Crystal	Space group	System	Functional	Remark	Energy of defect formation with the Fermi level at the gap centre [eV]
InGa<sub>7</sub>As<sub>8</sub>	F-43m	missing arsenic atom (V<sub>As</sub>), 16e (0.13, 0.13, 0.13), under optimal growth conditions for forming this defect	r2SCAN with HSE06 band edges	further charges may be stable	1.90
Zn3BeSe4	P-43m	Al on Be's site, in the growth that favours it most	r2SCAN with HSE06 band edges	-	-0.14
KGaH<sub>4</sub>	Pnma	tin substituting for gallium (Sn<sub>Ga</sub>), in equilibrium with the host's decomposition products	r2SCAN with HSE06 band edges	further charges may be stable	1.28
Sr<sub>3</sub>Si<sub>2</sub>As<sub>4</sub>	C2/c	phosphorus substituting for arsenic (P<sub>As</sub>), 8f position, fractional coordinates 0.25, 0.2, 0.28, synthesis conditions most favouring the defect	r2SCAN+rVV10 with HSE06 band edges	-	0.01
Ra<sub>2</sub>In<sub>2</sub>O<sub>5</sub>	Ima2	missing oxygen atom (V<sub>O</sub>), 8c site at fractional coordinates (0.01, 0.75, 0.25), growth optimized for forming this defect	r2SCAN with HSE06 band edges	further charges may be stable	-0.99
high-temperature LaBO<sub>3</sub>	-	zirconium substituting for lanthanum (Zr<sub>La</sub>), defect formation energy minimized over growth conditions	r2SCAN with HSE06 band edges	further charges may be stable	0.60
CaGa<sub>4</sub>O<sub>7</sub>	C2/c	missing oxygen atom (V<sub>O</sub>), 4e (0, 0.46, 0.25), under optimal growth conditions for forming this defect	r2SCAN with HSE06 band edges	further charges may be stable	0.13
Sn<sub>2</sub>(SO<sub>4</sub>)<sub>3</sub>	P-1	fluorine substituting for oxygen (F<sub>O</sub>), most favourable growth environment for this defect, position 2i, (x, y, z) = (0.32, 0.39, 0.86)	r2SCAN+rVV10 with HSE06 band edges	-	1.16
Cu<sub>2</sub>AlBS<sub>4</sub>	I-4	magnesium substituting for aluminum (Mg<sub>Al</sub>), defect formation energy minimized over growth conditions	r2SCAN with HSE06 band edges	-	-0.08
GaN	-	lead substituting for gallium (Pb<sub>Ga</sub>), defect formation energy minimized over growth conditions	r2SCAN with HSE06 band edges	-	3.44
C<sub>16</sub>H<sub>12</sub>K<sub>2</sub>O<sub>6</sub>	P2<sub>1</sub>/c	chlorine substituting for oxygen (Cl<sub>O</sub>), 4e (0.08, 0.66, 0.32), μ<sub>i</sub> from equilibrium with the host's decomposition phases	r2SCAN+rVV10 with HSE06 band edges	-	2.81
BaCaMgAsP	Cmc2<sub>1</sub>	missing barium atom (V<sub>Ba</sub>), defect formation energy minimized over growth conditions	r2SCAN+rVV10 with HSE06 band edges	-	1.94
Cu<sub>2</sub>O<sub>3</sub>	Fdd2	nitrogen substituting for oxygen (N<sub>O</sub>), Wyckoff site 16b, x = 0.02, y = 0.33, z = 0.12, at equilibrium with the host's decomposition phases	r2SCAN with HSE06 band edges	-	3.17
BaAl2(P2O7)2	P-1	Mg on Al's site, in the growth that favours it most	r2SCAN with HSE06 band edges	further charges may be stable	-0.30
Sc<sub>2</sub>GeTe<sub>4</sub>	C2/m	missing tellurium atom (V<sub>Te</sub>), most favourable growth environment for this defect, position 4i, (x, y, z) = (0.12, 0, 0.46)	r2SCAN+rVV10 with HSE06 band edges	further charges may be stable	2.49
NaCl-type SrTe	-	lanthanum substituting for strontium (La<sub>Sr</sub>), defect formation energy minimized over growth conditions	r2SCAN+rVV10 with HSE06 band edges	further charges may be stable	-0.58
MgCdTe<sub>2</sub>	Cm	nitrogen substituting for tellurium (N<sub>Te</sub>), 2a site (0.81, 0, 0.93), most favorable growth conditions for the defect	r2SCAN+rVV10 with HSE06 band edges	further charges may be stable	1.82
SrCu<sub>2</sub>O<sub>2</sub>	I4<sub>1</sub>/amd	lithium substituting for strontium (Li<sub>Sr</sub>), defect formation energy minimized over growth conditions	r2SCAN with HSE06 band edges	further charges may be stable	0.18
Sc<sub>3</sub>In<sub>3</sub>ZrSe<sub>8</sub>	R-3m	antisite scandium on the indium sublattice (Sc<sub>In</sub>), defect formation energy minimized over growth conditions	r2SCAN+rVV10 with HSE06 band edges	further charges may be stable	2.15
α-Bi<sub>2</sub>O<sub>3</sub>	-	magnesium substituting for bismuth (Mg<sub>Bi</sub>), 4e (0.02, 0.18, 0.36), under optimal growth conditions for forming this defect	r2SCAN with HSE06 band edges	further charges may be stable	0.85
orthorhombic RuTe<sub>2</sub>	-	oxygen substituting for tellurium (O<sub>Te</sub>), defect formation energy minimized over growth conditions	r2SCAN with HSE06 band edges	further charges may be stable	2.82
C<sub>10</sub>H<sub>8</sub>CdN<sub>6</sub>S<sub>2</sub>	Cmce	missing hydrogen atom (V<sub>H</sub>), 16g position (0.11, 0.2, 0.06), host decomposition products as atomic reservoirs	r2SCAN+rVV10 with HSE06 band edges	-	1.78
CsNO<sub>2</sub>	P3<sub>1</sub>21	missing cesium atom (V<sub>Cs</sub>), in equilibrium with the host's decomposition products	r2SCAN with HSE06 band edges	further charges may be stable	2.13
alpha-Mg3Bi2	P-3m1	Sc on Mg's site, site 1a at 0 0 0, in the growth that favours it most	r2SCAN+rVV10 with HSE06 band edges	further charges may be stable	0.10